Computed values

HSE06 hybrid DFT gives Pt4IrCo (C2/m, monoclinic) (remark: doubtful) a unit-cell volume (12 atoms) of 176.0 Å³.